Compound; Space group; Functional; Result
Ni5Sn; Cmmm; DFT-r2SCAN; total DOS at the Fermi energy calculated with SOC 0.95 per eV per atom
inverse perovskite InDy₃N; -; DFT-r2SCAN; "shear modulus G 71.6 GPa; Young's modulus 172 GPa; transverse contraction ratio 0.20; density ρ 9.30 g/cm3; bulk modulus −V(∂P/∂V) 95.6 GPa; AU 0.01"
Th6Mn23-type Fe₂₃Yb₆; -; DFT-r2SCAN; "Yb 5d PDOS at EF (states/eV/Yb atom) 0.55; Yb 4f PDOS at EF (states/eV/Yb atom) 2.81; Fe 3d PDOS at EF (states/eV/Fe atom) 0.55"
Na4Cu2TiSnO8; P-1; r2SCAN+U; "shear modulus G 64 GPa; Young's modulus 160 GPa"